Compound	Space group	Method	Remark	Result
Hf₃Ti₂CrN₆	Pm	PET-OMat-S (machine-learned potential)	-	volume of the unit cell 127.0 Å³; number of atoms in the cell 12
AgCuCdGeSe2S2	C2	PET-OMAD-S+D3(BJ) (machine-learned potential)	-	volume of the unit cell (16 atoms) 345.4 Å³; volume per atom 21.59 Å³
Nb5SiAs2	I4/mcm	r2SCAN	-	cell volume (32 atoms) 520.6 Å³
AgNbF6	R-3	r2SCAN	-	unit cell volume (hexagonal axes, Z = 3) 385.0 Å³
baddeleyite TiO₂	-	PET-OMAD-S (machine-learned potential)	-	cell volume 114.4 Å³; number of formula units Z 4; volume per atom 9.533 Å³
AgCrSSe	R3m	PBE	-	cell volume V (hexagonal axes) 225.1 Å³; number of formula units Z 3
LuCoGa5	P4/mmm	WC	-	volume of the conventional unit cell (Z = 1) 114.1 Å³
Li₂MgSnTe₄	I4̄2m	r2SCAN	-	volume of the unit cell (Z = 2) 523.8 Å³
beta-GaS	P63/mmc	MACE-MPA-0+D3(BJ) (machine-learned potential)	-	conventional cell volume (8 atoms) 176.7 Å³; volume per atom 22.09 Å³
α-Sn	Fd-3m	r2SCAN	-	volume of the conventional unit cell 283.4 Å³; number of atoms in the cell 8; volume per atom 35.42 Å³
InAlPSb	P3m1	PBEsol	-	cell volume (4 atoms) 107.7 Å³
Nb₆Fe₇	R3̄m	r2SCAN	doubtful	volume of the conventional unit cell (hexagonal axes) 565.0 Å³; number of formula units Z 3; volume per atom 14.49 Å³